DFT results

We ran r2SCAN meta-GGA on As₄Cu₆Sr (I4/mmm) and found that its volume of the unit cell (22 atoms) is 367.8 Å³.

When MgAgCuIn (F-43m) is calculated with r2SCAN meta-GGA, the volume of the unit cell (Z = 4) is 275.9 Å³ and the volume per atom is 17.25 Å³.

When In₄IrPt₃Sr₂ (P4̄m2) is calculated with r2SCAN meta-GGA, the volume of the unit cell (Z = 1) is 229.8 Å³.

We ran r2SCAN meta-GGA on klockmannite CuSe (P6₃/mmc) and found that its volume of the unit cell (Z = 6) is 238.6 Å³ and its volume per atom is 19.88 Å³.

We ran r2SCAN meta-GGA on beta-NaFeO2-type GeN₂Zn and found that its volume of the unit cell is 181.6 Å³ and its number of atoms in the cell is 16.

We ran DFT (PBEsol) on Au₂Mg₃Pt (P4/mmm) and found that its volume of the unit cell is 99.73 Å³ and its number of atoms in the cell is 6.

We ran DFT (PBEsol) on GaTi (Cmcm) and found that its volume of the unit cell is 124.8 Å³, its number of atoms in the cell is 8 and its volume per atom is 15.60 Å³.

When RhIr2Te3Cl3 (C2/m) is calculated with r²SCAN+D4, the volume of the unit cell is 880.6 Å³, the number of atoms in the cell is 36 and the volume per atom is 24.46 Å³.

When Pd₃Ra (P6̄2m) is calculated with r2SCAN meta-GGA, the volume of the unit cell (4 atoms) is 103.2 Å³ and the volume per atom is 25.80 Å³.

We ran MACE-MPA-0 (machine-learned potential) on Cu₂HfSSe₂ (C2/m) and found that its volume of the unit cell is 499.8 Å³ and its number of formula units Z is 4.

We ran r²SCAN+rVV10 on Al₂N₃Sc (Imm2) and found that its volume of the unit cell is 139.4 Å³ and its number of atoms in the cell is 12.

When BaGe₂ (P3̄m1) is calculated with r2SCAN meta-GGA, the volume of the unit cell is 83.77 Å³ and the number of formula units Z is 1.

When AtFrO₆Pd (P312) is calculated with r2SCAN meta-GGA, the volume of the unit cell (9 atoms) is 170.8 Å³.

We ran DFT (PBE) on CO₃Sr (R32) and found that its volume of the unit cell (hexagonal axes, Z = 3) is 223.4 Å³.

We ran DFT (PBE) on Co₂GeTb (Pnma) and found that its volume of the unit cell is 254.1 Å³ and its number of formula units Z is 4.

When Ba2SrMg2Sb4 (C2/m) is calculated with PET-OMAD-S (machine-learned potential), the volume of the unit cell (18 atoms) is 589.8 Å³ and the volume per atom is 32.77 Å³.

We ran r²SCAN+rVV10 on AsI₃ (R3̄) and found that its volume of the unit cell (hexagonal axes, 24 atoms) is 905.3 Å³ and its volume per atom is 37.72 Å³.

We ran WC on SrLaAgIn (F-43m) and found that its volume of the unit cell (16 atoms) is 465.7 Å³ and its volume per atom is 29.10 Å³.

When CCrNV (P4/mmm) is calculated with DFT (PBEsol), the volume of the unit cell is 33.57 Å³ and the number of formula units Z is 1.

When AlGa₃O₆ (Pna2₁) is calculated with r²SCAN+rVV10, the volume of the unit cell is 390.4 Å³ and the number of formula units Z is 4.

When B₂O₃ (Cm) is calculated with r²SCAN+rVV10, the volume of the unit cell (Z = 2) is 96.80 Å³.

We ran MACE-MPA-0+D3(BJ) (machine-learned potential) on BaO₆SrZr₂ (I4̄2m) and found that its volume of the unit cell is 292.9 Å³ and its number of atoms in the cell is 20.

We ran r²SCAN+U on AsCoLiO₄ (I4̄2d) and found that its volume of the unit cell (Z = 16) is 1114 Å³.

We ran HSE06 hybrid DFT on AuCaGeZn₂ (I4mm) and found that its volume of the unit cell is 197.3 Å³ and its number of formula units Z is 2.